crystal, symmetry, functional, result
cubic Re, "Pm3̄n, cubic", SevenNet-l3i5 (machine-learned potential), volume of the unit cell (8 atoms) 122.2 Å³
monoclinic ordered Hf₀.₅Zr₀.₅MoSi, "Cm, monoclinic", PBEsol, cell volume 194.2 Å³; number of atoms in the cell 12
trigonal BiCdAs, "P3m1, trigonal", HSE06, cell volume V 80.01 Å³; number of atoms in the cell 3
monoclinic Al₆As₄SbP, "Cm, monoclinic", PBE, unit cell volume 578.1 Å³; number of formula units Z 2
orthorhombic Mo₃CrC₂, "Fmm2, orthorhombic", PBEsol, unit-cell volume (Z = 4) 261.4 Å³
Na4TaSb3O12, P-1, r²SCAN, cell volume 227.8 Å³; number of atoms in the cell 20
tau-Al₃Co₂₀B₆, -, PBE, unit-cell volume (Z = 4) 1139 Å³
tetragonal AlPdHf₂, "P4/nmm, tetragonal", r²SCAN, cell volume V (Z = 2) 147.4 Å³
orthorhombic CsOCN, "Ima2, orthorhombic", r²SCAN, conventional cell volume 341.3 Å³; number of atoms in the cell 16
trigonal KInB₂F₈, "P3̄, trigonal", r²SCAN, volume of the conventional unit cell 205.0 Å³; number of formula units Z 1; volume per atom 17.08 Å³
tetragonal ordered Mg₀.₅Cd₀.₅Sc₄Zr, "I4/mmm, tetragonal", PBEsol, unit cell volume 544.0 Å³; number of atoms in the cell 24; volume per atom 22.67 Å³
monoclinic PtSi₂As₂, "Cc, monoclinic", r²SCAN+rVV10, unit cell volume (40 atoms) 727.6 Å³; volume per atom 18.19 Å³
tetragonal Pt₅LuP, "P4/mmm, tetragonal", PET-MAD-S 1.6 (machine-learned potential), conventional cell volume (7 atoms) 112.5 Å³
body-centered cubic Zr, -, PBE, volume of the conventional unit cell (2 atoms) 45.65 Å³; volume per atom 22.83 Å³
trigonal Al₂Cr₃MoC₂, "P3m1, trigonal", LDA, unit-cell volume 89.25 Å³; number of formula units Z 1
rock-salt ZrN, Fm-3m, PW91, conventional cell volume (Z = 4) 96.26 Å³
tetragonal Zn₂SeTe, "P4/mmm, tetragonal", r²SCAN, unit cell volume 84.89 Å³; number of formula units Z 1; volume per atom 21.22 Å³
monoclinic ordered LuTe₀.₅Se₀.₂₅S₀.₂₅, "P2/m, monoclinic", HSE06, volume of the conventional unit cell (8 atoms) 192.7 Å³
monoclinic CuSc₂Si₂, "C2/m, monoclinic", r²SCAN, conventional cell volume 330.6 Å³; number of atoms in the cell 20; volume per atom 16.53 Å³
tetragonal IrCoNb₂, "P4/mmm, tetragonal", r²SCAN, cell volume 59.72 Å³; number of atoms in the cell 4
monoclinic Ag₈LuKSb₄, "C2/m, monoclinic", PET-OMAD-S (machine-learned potential), cell volume V 600.6 Å³; number of atoms in the cell 28
monoclinic Sc₄AsTe₄, "C2/m, monoclinic", HSEsol, unit cell volume (18 atoms) 456.8 Å³
chalcopyrite GaCuTe₂, -, PBE, volume of the conventional unit cell 453.2 Å³; number of atoms in the cell 16
WMoS2Se2, P3m1, GFN1-xTB (tight binding), cell volume V (6 atoms) 108.7 Å³
trigonal Sn₂TiSr₃O₉, "P3̄m1, trigonal", r²SCAN+D3(BJ)-ATM, volume of the conventional unit cell 192.2 Å³; number of formula units Z 1; volume per atom 12.81 Å³
cubic inverse perovskite Sr₃GeO, -, r²SCANh, cell volume 127.9 Å³; number of formula units Z 1
trigonal ordered Cd₀.₅Hg₀.₅S₀.₅Te₀.₅, "P3m1, trigonal", PBEsol, volume of the unit cell 118.3 Å³; number of atoms in the cell 4
orthorhombic Sn₆Bi₂Se₉, "Cmcm, orthorhombic", r²SCAN+rVV10, cell volume V 1880 Å³; number of formula units Z 4; volume per atom 27.65 Å³
rhombohedral Zn₃La₃Si₂Ge, "R32, rhombohedral", OFR2, conventional cell volume (hexagonal axes) 598.2 Å³; number of atoms in the cell 27; volume per atom 22.16 Å³
trigonal Si₇Ge₉, "P3m1, trigonal", r²SCAN+SOC, cell volume 344.0 Å³; number of formula units Z 1; volume per atom 21.50 Å³
RbRuF6, R-3m, MACE-MPA-0 (machine-learned potential), "cell volume (hexagonal axes, Z = 3) 460.9 Å³"
orthorhombic W₃VN₄, "Amm2, orthorhombic", r²SCAN, unit cell volume (Z = 2) 156.7 Å³